Calculated properties

HSE06+D3 gives N3Cl (#36) (under 4 GPa) a longest distance from Cl to its first shell of neighbours of 1.713 Å and a change in volume of -22.57 %.